We ran r2SCAN+rVV10 on Fd-3m Ge(110) on P-4m2 InGaAs2(100) [zincblende (110)] and found that its work of separation (WoS) is 1.89 J m⁻², its minimum atom–atom separation across the interface is 2.46 Å and its interface dipole Δ is 0.08 eV.
We ran r2SCAN+rVV10 on a cubic Al (111)/trigonal Ag2BaS2 (0001) junction (remark: this method failed a lab check: work of separation) and found that its work of interfacial separation is 1.18 J m⁻².
We ran r2SCAN+rVV10 on a tetragonal CuAl2 (110)/hexagonal TaGe2 (0001) junction and found that its work of interfacial separation is 2.87 J m⁻², its closest atomic contact across the interface is 2.64 Å and its ΔΦ (CuAl2 relative to TaGe2) is 0.07 eV.
When Fm-3m RbI(100) on I-42m Zr3GeO8(001) is calculated with r2SCAN+rVV10, the work of interfacial separation is 0.389 J m⁻², the closest atomic contact across the interface is 3.09 Å and the interface dipole Δ is -1.05 eV.
When the Pd (001)/Pb-terminated PbTiO3 (100) interface is calculated with r2SCAN+rVV10 (remark: this method failed a lab check: a work of adhesion's change between two substrates), the work of separation (WoS) is 1.24 J m⁻², the work of adhesion (limited to the metal's work of cohesion) is 1.24 J m⁻² and the wetting angle is 114 deg.
We ran r2SCAN+rVV10 on R3c ZnSnO3(11-20) on P21/c SrNb2O6(010), fit 2 and found that its work of interfacial separation is 1.67 J m⁻², its closest atomic contact across the interface is 1.93 Å and its interface dipole Δ is 0.775 eV.
We ran r2SCAN+rVV10 on a cubic Al (111)/hexagonal LaCu2 (0001) junction and found that its work of interfacial separation is 2.63 J m⁻², its closest atomic contact across the interface is 2.38 Å and its ΔΦ (Al relative to LaCu2) is -0.22 eV.
We ran r2SCAN+rVV10 on a monoclinic Ga4GeO8 (20-1)/hexagonal MgTe (10-10) junction, coincidence cell 2 and found that its work of interfacial separation is 0.696 J m⁻², its closest atomic contact across the interface is 1.96 Å and its interface dipole Δ is 1.09 eV.
When a trigonal Ta2C (01-11)/cubic FeNi3 (110) junction is calculated with r2SCAN+rVV10, the work of interfacial separation is 4.08 J m⁻², the closest atomic contact across the interface is 2.21 Å and the ΔΦ (Ta2C relative to FeNi3) is 0.0283 eV.
We ran r2SCAN+rVV10 on Fm-3m PbTe(100) on P-4m2 InGaSb2(100) [zincblende (110)] and found that its work of interfacial separation is 0.369 J m⁻², its closest atomic contact across the interface is 2.84 Å and its interface dipole Δ is -0.485 eV.
When an orthorhombic Nb3B4 (101)/rhombohedral Ge4As2Te7 (0001) junction is calculated with r2SCAN+rVV10 (remark: this method failed a lab check: work of separation), the work of interfacial separation is 2.27 J m⁻².
When a monoclinic CuAl (10-1)/rhombohedral RbTmO2 (10-14) junction is calculated with r2SCAN+rVV10 (remark: this method failed a lab check: work of separation), the work of interfacial separation is 1.13 J m⁻².